According to PBE+U, cesium palladium nickel fluoride (CsPdNiF₅) [Imma, no. 74] has a conventional cell volume of 539.8 Å³ and a number of atoms in the cell of 32. At the PBEsol level, Zr2Ta2Rh [I4/mmm] shows a volume of the unit cell (Z = 2) of 182.0 Å³. At the PBEsol level, titanium niobium arsenide (TiNbAs) [P4/nmm, no. 129] shows a unit cell volume of 98.31 Å³ and a number of formula units Z of 2. At the LDA level, C54 TiSi₂ [Fddd, no. 70] shows a cell volume (24 atoms) of 324.9 Å³ and a volume per atom of 13.54 Å³. At the rSCAN level, iridium silicide (IrSi) [P2₁3, no. 198] shows a volume of the unit cell (Z = 4) of 106.6 Å³ and a volume per atom of 13.33 Å³. At the r²SCAN level, MgHf₄N₂S₄ [P2/m, no. 10] shows a volume of the conventional unit cell (Z = 1) of 179.7 Å³ and a volume per atom of 16.34 Å³. According to PET-OMat-S (machine-learned potential), Al8As7P [Pmm2] has a unit cell volume (16 atoms) of 371.1 Å³. At the PET-OMat-S (machine-learned potential) level, intermetallic YCo₄Sn [Cmmm, no. 65] shows a cell volume (Z = 2) of 185.5 Å³. At the PBEsol level, silver indium aluminum selenide (Ag₃InAl₂Se₆) [I4̄2d, no. 122] shows a unit cell volume (Z = 4) of 1206 Å³. At the EAM (force field) level, intermetallic PtAg₃ [Pm3̄m, no. 221] shows a cell volume V of 63.72 Å³ and a number of atoms in the cell of 4. According to r²SCAN, strontium cobalt fluoride (SrCoF₄) [Cmcm, no. 63] has a unit cell volume (Z = 4) of 335.2 Å³ and a volume per atom of 13.96 Å³. At the WC level, LiLuNiSn [F-43m] shows a conventional cell volume of 260.4 Å³, a number of formula units Z of 4 and a volume per atom of 16.27 Å³. According to r2SCAN+rVV10, K11In(PO4)4 [P1] has a conventional cell volume (32 atoms) of 511.7 Å³. According to SevenNet-l3i5 (machine-learned potential), EuCuAuGe2 [F222] has a volume of the unit cell (Z = 4) of 395.9 Å³ and a volume per atom of 19.79 Å³. According to r2SCANh, ZnIn2SnO6 [Ibca] has a cell volume (Z = 8) of 980.8 Å³. At the PBE+U level, SrGdO₂Br [Cmcm, no. 63] shows a volume of the conventional unit cell of 451.6 Å³, a number of atoms in the cell of 20 and a volume per atom of 22.58 Å³. At the r2SCAN+rVV10 level, sodium lithium sulfide (Na₂Li₄S₃) [Amm2, no. 38] shows a cell volume V of 288.5 Å³, a number of atoms in the cell of 18 and a volume per atom of 16.03 Å³. According to PBE, NiAl [R-3m] has a volume of the conventional unit cell (hexagonal axes, 6 atoms) of 75.64 Å³. According to r2SCAN0, Ba₂₄HgHf₅O₃₄(O₂) [P1, no. 1] has a unit cell volume of 1215 Å³ and a number of atoms in the cell of 66. At the MACE-MPA-0 (machine-learned potential) level, lead zirconium titanium oxide (Pb₂ZrTiO₆) [R3m, no. 160] shows a unit cell volume (hexagonal axes) of 421.7 Å³ and a number of atoms in the cell of 30. At the r²SCAN level, TiNbPd8 [P4/m] shows a cell volume V (Z = 1) of 150.8 Å³ and a volume per atom of 15.08 Å³. According to PET-OMAD-S (machine-learned potential), vanadium tantalum molybdenum carbide (VTa₄MoC₆) [P3̄m1, no. 164] has a cell volume V (Z = 1) of 125.5 Å³. According to PBEsol, collapsed tetragonal CaFe₂As₂ [I4/mmm, no. 139] has a conventional cell volume (Z = 2) of 158.0 Å³. At the r2SCAN+rVV10 level, L12 VRh₃ shows a unit cell volume of 53.58 Å³, a number of atoms in the cell of 4 and a volume per atom of 13.39 Å³.